First-principles data

Compound & Space group & Theory & Result \\
\hline
monoclinic K$_{2}$InPu$_{3}$O$_{12}$ & C2, monoclinic & r2SCAN shifted to the HSE06 gap & theoretical absorption onset relative to the band gap 0.00 eV; energy at which direct absorption first reaches 10 per micrometre 2.25 eV; α$_{direct}$ at λ = 589 nm 0.00 per μm; photovoltaic efficiency limit of a 0.5 μm film from direct optical transitions 18.9 % \\
monoclinic Be$_{2}$(PO$_{4}$)(OH)·2H$_{2}$O & P2$_{1}$/c, monoclinic & r2SCAN+rVV10 & d$_{NN}$(H–O) 0.96 Å; d$_{NN}$(P–O) 1.53 Å; d$_{NN}$(Be–O) 1.59 Å \\
tetragonal Cu$_{2}$PtAl & I-4m2, tetragonal & r²SCAN & unscreened plasma energy of the conduction electrons 7.13 eV; lowest bare plasma energy over all polarisations 6.32 eV; position of the lowest plasmon resonance 18.17 eV; LSPR quality factor −ε′/ε″ (λ = 633 nm) 0.86; α$_{s}$ (opaque sample) 30 %; visible light transmittance of a 10 nm film 36 % \\
rhombohedral Rb$_{3}$Sc(OH)$_{6}$ & R-3c, rhombohedral & r²SCAN & r2SCAN gap without SOC 4.40 eV \\
orthorhombic Hf$_{2}$TiFe & Imm2, orthorhombic & r²SCAN & hafnium 5d density of states at the Fermi energy per eV per hafnium atom 0.64; titanium 3d density of states at the Fermi energy per eV per titanium atom 0.79; iron 3d density of states at the Fermi energy per eV per iron atom 0.41 \\
CaPtIn2 & Cmcm & optB88-vdW & N(E) within ~0.4 eV of E$_{F}$ 0.408 states/eV per atom \\
tetragonal NaFe$_{2}$F$_{6}$ & P4$_{2}$nm, tetragonal & HSE & theoretical band gap 1.61 eV \\
Ba3Sc4O9 & R-3m & GW (G₀W₀@r2SCAN) & theoretical minimum direct band gap 5.76 eV; renormalisation factor Z at the valence-band maximum 0.76; Z factor at the conduction band edge 0.82; theoretical SOC-corrected band gap 5.48 eV; theoretical smallest direct gap including spin–orbit coupling (SOC) 5.76 eV \\